Computed values

With DFT-r2SCAN, we obtain for Pd7SnAs2 (I4/mmm) a dNN(Pd–As) of 2.50 Å, a nearest-neighbour spacing d(Pd–Pd) of 2.85 Å and a dNN(Pd–Sn) of 2.85 Å.
With r2SCAN+rVV10, we obtain for TlGaGeTe3 (Cmcm) a dNN(Ga–Te) of 2.59 Å, a dNN(Ge–Te) of 2.97 Å and a dNN(Tl–Te) of 3.48 Å.
Calculations on Br12Ca3Cs4Sr (Im-3m) with r2SCAN+rVV10 yield a dNN(Ca–Br) of 2.79 Å, a dNN(Sr–Br) of 2.93 Å and a dNN(Cs–Br) of 4.04 Å.
With DFT-r2SCAN, we obtain for Ba2O5Sc2 (Pbam) a dNN(Sc–O) of 1.96 Å and a dNN(Ba–O) of 2.69 Å.
With DFT-r2SCAN, we obtain for GaO6SbSr2 (I4/m) a dNN(Ga–O) of 1.98 Å, a dNN(Sb–O) of 1.98 Å and a dNN(Sr–O) of 2.61 Å.
With DFT-r2SCAN, we obtain for CsF12In3Tl2 (R-3m) a dNN(In–F) of 2.03 Å, a dNN(Tl–F) of 2.51 Å and a dNN(Cs–F) of 3.03 Å.
Calculations on LaNp2S6Tl3 (C2/m) with r2SCAN+rVV10 yield a dNN(Np–S) of 2.81 Å, a dNN(La–S) of 2.88 Å and a dNN(Tl–S) of 3.20 Å.
Calculations on CaGaInIr (Cmc21) with DFT-r2SCAN yield a dNN(Ir–Ga) of 2.60 Å, a dNN(Ir–In) of 2.71 Å and a dNN(Ca–Ir) of 2.97 Å.